r2SCAN predicts that Na6(XeO6)(O2) [P-1] has a total magnetic moment per formula unit of 0.00 μB.
r2SCAN predicts that LaIr2Si2 [I4/mmm] has a total magnetic moment per formula unit of 0.00 μB.
r2SCAN predicts that Na2Cu2Si4O11·2H2O [P-1] has a total magnetic moment per formula unit of 0.00 μB.
r2SCAN0 gives K3Ca2SbO6 [C2/m] a total magnetic moment per formula unit of 0.00 μB.
r2SCAN+rVV10 predicts that PbKSb [Pnma] has a total magnetic moment per formula unit of 0.00 μB.
r2SCAN predicts that Na4GaAl2Si3O12Cl [Cc] has a total magnetic moment per formula unit of 0.00 μB.
r2SCAN gives L11 AgPd a total magnetic moment per formula unit of 0.00 μB.
PBE predicts that FeLi5O4 [Aea2] has a total magnetic moment per formula unit of 0.00 μB.
r2SCAN+rVV10 predicts that HfPd2S6 [P-3m1] has a total magnetic moment per formula unit of 0.00 μB.
r2SCAN predicts that Al3ZnTi4 [P4/mmm] has a total magnetic moment per formula unit of 0.00 μB.
r2SCAN gives VAg2TlO4 [I-42m] a total magnetic moment per formula unit of 0.00 μB.
PBE+U predicts that Co4MnO5 [P3m1] (remark: another spin order may be lower) has a total magnetic moment per formula unit of 2.0 μB.
r2SCAN predicts that PtMnSi [Pnma] has a total magnetic moment per formula unit of 3.50 μB.
AM05 predicts that TaCrSrBaO6 [F-43m] (remark: not the ground state) has a total magnetic moment per formula unit of 3.0 μB.
r2SCAN predicts that L12 Fe3Al has a total magnetic moment per formula unit of 7.20 μB.
rVV10 predicts that MoVCl6 [P-31m] (remark: another spin order may be lower) has a total magnetic moment per formula unit of 3.63 μB.
PBEsol predicts that LiMoO3 [Imm2] has a total magnetic moment per formula unit of 0.00 μB.
r2SCAN predicts that sodium antimonate [C2/m] has a total magnetic moment per formula unit of 0.00 μB.
HLE17 predicts that CoVSrP2 [I-4m2] (remark: other calculations of this phase find no net moment) has a total magnetic moment per formula unit of 2.54 μB.
r2SCAN predicts that CoAgCu4 [R-3m] (remark: another spin order may be lower) has a total magnetic moment per formula unit of 2.00 μB.
r2SCAN predicts that Co4MnMo [F-43m] has a total magnetic moment per formula unit of 9.33 μB.
r2SCAN+U+rVV10 gives CdFeCl4 [P-42c] (remark: the magnetic order is undecided) a total magnetic moment per formula unit of 0.00 μB.
r2SCAN predicts that WZrLiNaN4 [Pc] has a total magnetic moment per formula unit of 0.00 μB.
r2SCAN predicts that Ca4YO(BO3)3 [Cm] has a total magnetic moment per formula unit of 0.00 μB.
r2SCAN gives TiScO [P4/nmm] a total magnetic moment per formula unit of 0.00 μB.
r2SCAN gives VCdNaO4 [Cmcm] a total magnetic moment per formula unit of 0.00 μB.
HSEsol predicts that KAuTe2 [P2/c] has a total magnetic moment per formula unit of 0.00 μB.
r2SCANh predicts that Y8ZrTi3Sn4O28 [P2/m] has a total magnetic moment per formula unit of 0.00 μB.
r2SCAN gives PbBaTeO6 [P312] a total magnetic moment per formula unit of 0.00 μB.
r2SCAN+rVV10 predicts that GaTlF4 [C2/c] has a total magnetic moment per formula unit of 0.00 μB.
r2SCAN+U gives CoBa2O3 [P-1] a total magnetic moment per formula unit of 0.00 μB.
LDA gives magnesium chromite [I4_1/amd] a total magnetic moment per formula unit of 0.00 μB.